DFT results

Compound	Space group	Theory	Remark	Wavenumber of the highest-lying longitudinal polar phonon [cm⁻¹]
low-temperature trithallium lead pentabromide	-	r2SCAN and r2SCAN+rVV10	-	141
MgV4O8	C2	r2SCAN+U and HSE06	-	755
SrLaMnNbO<sub>6</sub>	Pc, #7	r2SCAN+U and HSE06	-	734
AgInAl<sub>4</sub>Te<sub>8</sub>	C2, #5	r2SCAN and r2SCAN+rVV10	-	354
KClO3	Pnma	r2SCAN	-	1043
Cu6TaNbS8	P-4m2	r2SCAN	-	440
Ta<sub>2</sub>Pt<sub>3</sub>Se<sub>8</sub>	Pbam, #55	r2SCAN	-	262
molybdenum dibromide dioxide	Cc, #9	r2SCAN and r2SCAN+rVV10	-	944
GeAsP	P2<sub>1</sub>, #4	r2SCAN and r2SCAN+rVV10	-	375
La<sub>5</sub>O<sub>2</sub>NS<sub>4</sub>	C2/m, #12	r2SCAN	-	532
tin(IV) sulfide	R-3m, #166	r2SCAN and r2SCAN+rVV10	-	362
Pb<sub>2</sub>TmSbO<sub>6</sub>	R-3, #148	r2SCAN	-	683
wurtz-stannite AgCd2GaSe4	Pmn21	r2SCAN and r2SCAN+rVV10	-	260
tolovkite (IrSbS)	P2<sub>1</sub>3, #198	r2SCAN	-	358
CuGeTeO<sub>6</sub>	C2/c, #15	r2SCAN and HSE06	-	764
Hg<sub>2</sub>Cd<sub>3</sub>SeS<sub>4</sub>	I-4m2, #119	r2SCAN and r2SCAN+rVV10	-	288
ordered Ga<sub>0.5</sub>Al<sub>1.5</sub>O<sub>3</sub>	P-1, #2	r2SCAN	-	911
SrCoAs2O7	P21/c	r2SCAN+U and HSE06	-	930
Y<sub>2</sub>AlVO<sub>6</sub>	P2<sub>1</sub>/c, #14	r2SCAN+U and HSE06	-	747
HgCdTe2	P-4m2	r2SCAN and r2SCAN+rVV10	-	156
Li8SnO6	R-3	r2SCAN	-	766
CsMgPO4·6H2O	P63mc	r2SCAN and r2SCAN+rVV10	has imaginary modes	3355
La<sub>2</sub>O<sub>2</sub>(SeO<sub>3</sub>)	Pc, #7	r2SCAN	-	828
Ca<sub>2</sub>ScWO<sub>6</sub>	P2<sub>1</sub>/c, #14	r2SCAN+U and HSE06	-	763